First-principles data

Ag$_2$Co$_3$ (space group R-3m, No. 166); EAM (force field); unit cell volume (hexagonal axes) 205.3 Å³; number of formula units Z 3
SrYGaO4 (space group I4mm); PET-MAD-S 1.6 (machine-learned potential); volume of the unit cell 175.0 Å³; number of atoms in the cell 14
Ti$_6$RuGa$_2$ (space group P-62m, No. 189); DFT-r2SCAN; cell volume (Z = 1) 146.6 Å³
Sc$_2$SnGeO$_7$ (space group Cm, No. 8); MACE-MPA-0 (machine-learned potential); unit cell volume (Z = 2) 303.7 Å³
Sr3CaSe4 (space group P4/mmm); r²SCAN+rVV10; conventional cell volume 234.6 Å³; number of atoms in the cell 8; volume per atom 29.32 Å³
K$_3$Cu$_3$Nb$_2$O$_2$Te$_6$ (space group I2$_1$3, No. 199); DFT-r2SCAN; cell volume V (64 atoms) 1945 Å³; volume per atom 30.39 Å³
CdI2-type hafnium ditelluride; rVV10; conventional cell volume (3 atoms) 94.68 Å³
Cr4TlGa (space group P4/nmm); DFT-r2SCAN (remark: doubtful: the cells may be in different spin or electronic states, so their differences needn't come from the stated change); unit cell volume 174.1 Å³; number of formula units Z 2; volume per atom 14.51 Å³
γ-CuI (space group F-43m); B3LYP; volume of the conventional unit cell 241.0 Å³; number of atoms in the cell 8; volume per atom 30.12 Å³
Sc$_6$Se$_2$Te$_3$S (space group C2, No. 5); DFT-PBEsol; cell volume (24 atoms) 521.8 Å³; volume per atom 21.74 Å³
cubic perovskite CsVF$_3$; DFT-HSE06; unit cell volume 78.95 Å³; number of atoms in the cell 5
Mn$_3$FeRe$_3$F$_{21}$ (space group Cc, No. 9); r²SCAN+U; volume of the conventional unit cell (Z = 4) 1533 Å³